Simulation summary

Compound, Space group, Functional, Result
Sc-Mo-Fe compound ScMo3Fe8, #156, r2SCAN, stiffness matrix element C11 310 GPa; stiffness matrix element C12 109 GPa; stiffness matrix element C13 101 GPa; stiffness matrix element C33 311 GPa; stiffness matrix element C44 82.0 GPa; stiffness matrix element C14 5.9 GPa
Ti5C4N, #166, r2SCAN, stiffness matrix element C11 544 GPa; stiffness matrix element C12 130 GPa; stiffness matrix element C13 134 GPa; stiffness matrix element C33 541 GPa; stiffness matrix element C44 205 GPa; stiffness matrix element C14 -1.3 GPa
Bi2MnIrO8 (bismuth manganese iridium oxide), #65, r2SCAN+U, stiffness matrix element C11 315 GPa; stiffness matrix element C12 -17.7 GPa; stiffness matrix element C13 143 GPa; stiffness matrix element C22 240 GPa; stiffness matrix element C23 57.8 GPa; stiffness matrix element C33 293 GPa
Ca2CrF8 (calcium chromium fluoride), #2, r2SCAN+U, stiffness matrix element C45 2.3 GPa; stiffness matrix element C46 6.1 GPa; stiffness matrix element C56 17.8 GPa